Calculated properties

Compound & Theory & Remark & Result & expt. \\
\hline
R-3 CrBr3(0001) on Fm-3m SrSe(100) & r2SCAN+rVV10 with HSE06 band edges & - & VBM of the film relative to the substrate -2.21 eV; CBM of the film relative to the substrate -2.15 eV & - \\
LaYO3(100)/rhombohedral GeTe(11-20) heterojunction & r2SCAN+rVV10 with HSE06 band edges & - & VBM of the film relative to the substrate -3.55 eV; CBM of the film relative to the substrate 2.10 eV & - \\
MgI2(0001)/monoclinic Ga2O3(100) heterojunction & r2SCAN+rVV10 with HSE06 band edges & - & VBM of the film relative to the substrate 1.25 eV; CBM of the film relative to the substrate 1.22 eV & - \\
Cr2O3(0001)/MnTe(0001) heterojunction & r2SCAN+rVV10 with HSE06 band edges & - & VBM of the film relative to the substrate -1.01 eV; CBM of the film relative to the substrate 2.47 eV & - \\
Pm-3m CsPbCl3(100) on Pnma CaZrO3(010) & r2SCAN+rVV10 with HSE06 band edges & - & VBM of the film relative to the substrate 2.72 eV; CBM of the film relative to the substrate -1.36 eV & - \\
ZnGa2O4(111)/MgAl2O4(111) heterojunction, coincidence cell 3 & r2SCAN+rVV10 with HSE06 band edges & - & VBM of the film relative to the substrate 0.426 eV; CBM of the film relative to the substrate -2.43 eV & - \\
Xe(100)/FeGa3(001) heterojunction & r2SCAN+rVV10 with HSE06 band edges & - & VBM of the film relative to the substrate -3.55 eV; CBM of the film relative to the substrate 2.50 eV & - \\
MgAl2O4(100)/ThOS(001) heterojunction & r2SCAN+rVV10 with HSE06 band edges & - & VBM of the film relative to the substrate -2.36 eV; CBM of the film relative to the substrate 3.07 eV & - \\
Se(10-10)/ZnF2(100) heterojunction & r2SCAN+rVV10 with HSE06 band edges & - & VBM of the film relative to the substrate 4.22 eV; CBM of the film relative to the substrate -0.357 eV & - \\
trigonal SiO2(10-11)/ScAlN2(010) [wurtzite (10-10)] heterojunction, coincidence cell 4 & r2SCAN+rVV10 with HSE06 band edges & - & VBM of the film relative to the substrate -3.24 eV; CBM of the film relative to the substrate 0.417 eV & - \\
KBiS2(11-20)/CdBr2(0001) [4H polytype] heterojunction & r2SCAN+rVV10 with HSE06 band edges & - & VBM of the film relative to the substrate 2.52 eV & - \\
Fd-3m Si(111) on R-3m RbHoO2(0001), fit 2 & r2SCAN+rVV10 with HSE06 band edges & 4f levels left out & VBM of the film relative to the substrate 0.154 eV; CBM of the film relative to the substrate -3.79 eV & - \\
P42/mnm GeO2(100) on Pm-3m KHgF3(100) & r2SCAN+rVV10 with HSE06 band edges & - & VBM of the film relative to the substrate -0.36 eV; CBM of the film relative to the substrate 1.23 eV & - \\
CaF2(111)/CaMg2As2(0001) heterojunction & r2SCAN+rVV10 with HSE06 band edges & - & VBM of the film relative to the substrate -6.82 eV; CBM of the film relative to the substrate 0.828 eV & - \\
MgGeP2(001)/ZnSe(100) heterojunction & r2SCAN+rVV10 with dielectric-dependent hybrid r2SCAN band edges & not checked against measurements & VBM of the film relative to the substrate 0.07 eV; CBM of the film relative to the substrate -0.41 eV & - \\
BaCl2(001)/FeSi2(010) heterojunction & r2SCAN+rVV10 with HSE06 band edges & - & VBM of the film relative to the substrate -3.42 eV; CBM of the film relative to the substrate 1.21 eV & - \\
ZnO(10-10)/TbVO4(110) heterojunction & r2SCAN+rVV10 with HSE06 band edges & 4f levels left out & VBM of the film relative to the substrate 0.879 eV; CBM of the film relative to the substrate -1.05 eV & - \\
BeO(10-10)/SrSe(100) heterojunction & r2SCAN+rVV10 with HSE06 band edges & - & VBM of the film relative to the substrate -2.67 eV; CBM of the film relative to the substrate 3.98 eV & - \\
Li2Se(110)/Ba2BiSbO6(11-20) heterojunction & r2SCAN+rVV10 with HSE06 band edges & - & VBM of the film relative to the substrate 0.539 eV; CBM of the film relative to the substrate 1.51 eV & - \\
F-43m CdS(110) on I-42d CuAlTe2(110) & r2SCAN+rVV10 with HSE06 band edges & - & VBM of the film relative to the substrate -1.42 eV; CBM of the film relative to the substrate -1.42 eV & - \\
P-3m1 CaMg2N2(10-11) on I-42d CuGaSe2(101) & r2SCAN+rVV10 with HSE06 band edges & - & VBM of the film relative to the substrate 0.406 eV; CBM of the film relative to the substrate 2.35 eV & - \\
BiI3(0001)/RbHoSe2(0001) heterojunction & r2SCAN+rVV10 with HSE06 band edges & 4f levels left out & VBM of the film relative to the substrate -2.78 eV; CBM of the film relative to the substrate -3.35 eV & - \\
MoO3(100)/Rb2S3(010) heterojunction & r2SCAN+rVV10 with HSE06 band edges & - & VBM of the film relative to the substrate -2.05 eV; CBM of the film relative to the substrate -1.24 eV & - \\
P63/mmc BN(0001) on P-3m1 BaMg2Bi2(0001) & r2SCAN+rVV10 with HSE06 band edges & - & VBM of the film relative to the substrate -3.61 eV; CBM of the film relative to the substrate 1.33 eV & - \\
KPrO2(0001)/CsS(011) heterojunction & r2SCAN+rVV10 with HSE06 band edges & 4f levels left out & VBM of the film relative to the substrate -0.473 eV; CBM of the film relative to the substrate 1.85 eV & - \\
CdGeAs2(101)/ZnSnAs2(101) heterojunction, coincidence cell 2 & r2SCAN+rVV10 with dielectric-dependent hybrid r2SCAN band edges & not checked against measurements & VBM of the film relative to the substrate -0.05 eV; CBM of the film relative to the substrate -0.22 eV & - \\
AlP(110)/ZnTe(110) heterojunction & r2SCAN+rVV10 with HSE06 band edges & - & VBM of the film relative to the substrate -0.60 eV; CBM of the film relative to the substrate -0.37 eV & - \\
Si(110)/La2Hf2O7(110) heterojunction & r2SCAN+rVV10 with HSE06 band edges & - & VBM of the film relative to the substrate 3.26 eV; CBM of the film relative to the substrate -1.53 eV & the interface of Si with La2Hf2O7: valence band offset = 2.4 eV (Si's edge is the higher, film, internal photoemission), conduction band offset = 2.1 eV (in size, film, internal photoemission) \\
ZnSe(110)/La2O2Te(101) heterojunction & r2SCAN+rVV10 with HSE06 band edges & - & VBM of the film relative to the substrate -2.32 eV; CBM of the film relative to the substrate -2.60 eV & - \\
BaMg2P2(10-11)/BeO(10-10) heterojunction & r2SCAN+rVV10 with HSE06 band edges & - & VBM of the film relative to the substrate 4.54 eV; CBM of the film relative to the substrate -3.30 eV & - \\
Ga3PO7(11-20)/CuInO2(01-12) heterojunction & r2SCAN+rVV10 with HSE06 band edges & - & VBM of the film relative to the substrate -3.17 eV; CBM of the film relative to the substrate 0.61 eV & - \\
cubic ZrO2(111)/OsSb2(110) heterojunction & r2SCAN+rVV10 with HSE06 band edges & - & VBM of the film relative to the substrate -2.72 eV; CBM of the film relative to the substrate 1.39 eV & - \\